First-principles data

Task: estimate the DFT-LDA result for ZnO (P4₂/mnm).
Answer: volume of the conventional unit cell 95.72 Å³ and number of formula units Z 4

Task: estimate the GGA-PBEsol result for Nb₃VO₈F₄ (Pmm2).
Answer: volume of the conventional unit cell 231.4 Å³ and number of atoms in the cell 16

Q: What does GGA-PBEsol give for Ta₂NbP₃ (P6̄2m)?
A: The volume of the conventional unit cell is 186.3 Å³ and the number of formula units Z is 2.

Task: estimate the r²SCAN result for LiFeSiO₄ (C222₁).
Answer: volume of the conventional unit cell 343.0 Å³ and number of atoms in the cell 28